DFT results

formula; space group; system; theory; remark; result
sulvanite-type Cu3Te4V (100) surface; -; a half-occupied layer of Cu termination above 2 Te, from the bulk band edges; HSE06; -; surface ionization potential (IP) 4.61 eV
C9HfY4; I4/mmm, No. 139; -; r2SCAN; -; net magnetization 0.00 μB/atom
Ta8Rh; I4/mmm; -; PBEsol with spin–orbit coupling; -; "TCR at 300 K 0.35 % per K; ρ(77 K) 3.7 uOhm cm; ρ_wire (8 nm, 300 K, best of three axes) 18 uOhm cm; current-weighted MFP at 300 K 5.1 nm; transport relaxation time τ_tr (Drude model, 300 K) 8.9 fs; Wiedemann–Franz electronic thermal conductivity at 300 K 34 W/(m K)"
BaPd4Sr; F-43m, No. 216; -; r2SCAN; -; "first-neighbor distance r(Pd–Pd) 2.80 angstrom; Ba–Pd nearest-neighbor distance 3.29 angstrom; Sr–Pd nearest-neighbor distance 3.29 angstrom"
Ca5SbSi2; I4/mcm, No. 140; -; r2SCAN; -; "shear modulus 34.1 GPa; Young's modulus 81.3 GPa; Poisson's ratio ν 0.19; density 2.82 g cm⁻³; bulk modulus −V(∂P/∂V) 43.3 GPa; elastic anisotropy index Aᵁ 0.18"
As3PSi2Zn2; C2, No. 5; P monovacancy; r²SCAN with HSE06 band edges; further charges may be stable; "number of unpaired electrons in the +1 charge state 0.00; number of unpaired electrons in the -1 charge state 0.00; number of unpaired electrons in the -2 charge state 1"
Au3Rh2Zn4; P-3m1, No. 164; -; r2SCAN; -; "ε_2^inter(3 eV) 11; ε_2^inter(5 eV) 7.6"
BaZnIn2Sn; I4mm; -; r2SCAN; -; "optical reflectivity R at 450 nm 64 %; optical reflectivity R at 550 nm 59 %; optical reflectivity R at 633 nm 59 %; optical reflectivity R at 650 nm 59 %"